LuCo4B4 in P42/nmc; r2SCAN; magnetic moment 0.00 μB/formula unit
Fe6SiP2 in No. 174; r2SCAN; magnetic moment 11.54 μB/formula unit
Ce2FeRu3 in No. 166; r2SCAN+rVV10; magnetic moment 0.00 μB/formula unit
Sr2FeMoS6 in No. 225; PBEsol (remark: another spin order may be lower); magnetic moment 3.14 μB/formula unit
W6FeNi in Pm-3; r2SCAN (remark: another spin order may be lower); magnetic moment 3.05 μB/formula unit
Ba8Sc2Cr4Hf5V2As2O20 in No. 123; r2SCAN (remark: the magnetic order is undecided); magnetic moment 8.43 μB/formula unit
CuMg15Ni16O32 in No. 139; r2SCAN+U (remark: the magnetic order is undecided); magnetic moment 1.00 μB/formula unit
CaTlP in P63/mmc; r2SCAN+rVV10; magnetic moment 0.00 μB/formula unit
Nb4BeAs in No. 124; r2SCAN; magnetic moment 0.00 μB/formula unit
ScCu2Ga in No. 123; r2SCAN; magnetic moment 0.00 μB/formula unit
MgNi2O3 in No. 71; r2SCAN; magnetic moment 0.00 μB/formula unit
Ca2MnAlO5 in Ima2; r2SCAN+U; magnetic moment 4.00 μB/formula unit
Ba2CdAs2 in Cmc21; r2SCAN+rVV10; magnetic moment 0.00 μB/formula unit
MnN in No. 160; HSE06; magnetic moment 0.00 μB/formula unit
LaRu2RhB2 in Cmmm; r2SCAN; magnetic moment 0.00 μB/formula unit
CoPdNi in No. 156; PW91 (remark: another spin order may be lower); magnetic moment 2.76 μB/formula unit
Ti2SiTe2 in No. 166; r2SCAN+rVV10; magnetic moment 0.00 μB/formula unit
PrCoCuB2 in No. 22; SCAN+rVV10 (remark: another spin order may be lower); magnetic moment 2.92 μB/formula unit
Ta2WVO8 in No. 10; LDA (remark: another spin order may be lower); magnetic moment 1.70 μB/formula unit
MoAl4 in No. 8; r2SCAN; magnetic moment 0.00 μB/formula unit
C15 TiFe2; r2SCAN; magnetic moment 3.39 μB/formula unit
columbite-type NiV2O6; r2SCAN+U (remark: the magnetic order is undecided); magnetic moment 2.00 μB/formula unit
PtTe in R-3m; r2SCAN; magnetic moment 0.00 μB/formula unit
MgSnN2 in No. 122; r2SCAN; magnetic moment 0.00 μB/formula unit